Computed values

DFT (r2SCAN) gives RaPuO4(OH)·H2O (P-1) an effective mass of electrons at an angle of 18° to the crystallographic b axis of 13 m_0 and an electron mass 20° off the ab-plane normal of 38 m_0.